crystal	symmetry	theory	remark	result	measured
CuLiO2	Fd-3m	r2SCAN+U	-	density ρ 4.98 g/cm^3; ΔE vs. competing phases 12 meV/atom	-
AsPSr3	R3c	r²SCAN	-	density ρ 3.40 g/cm^3; ΔE vs. competing phases 26 meV/atom; cohesive energy 3.60 eV/atom	-
a-(HfO2)0.7(TeO2)0.3	-	r2SCAN+rVV10	a learned potential made the glass	density ρ 7.93 g/cm^3	-
Te5Zr	Cmcm	rev-vdW-DF2	-	density ρ 6.03 g/cm^3; ΔE vs. competing phases -6 meV/atom; Fermi-level density of states 0.05 per eV per atom	density = 6.079 g/cm³ (298 K, pycnometry)